1. monoclinic Mg2N3V in Cc, No. 9: DFT (r2SCAN) largest longitudinal piezoelectric stress constant 3.11 C/m2, piezoelectric charge coefficient d_33 along the direction of its maximum 34.9 pC/N, highest longitudinal piezoelectric g coefficient 122.0 mV m/N, maximum shear-mode piezoelectric charge constant among all cuts 35.6 pC/N, piezoelectric d coefficient for hydrostatic loading 18.7 pC/N, maximum piezoelectric coupling k² of a plate's thickness-extension mode 29.1 %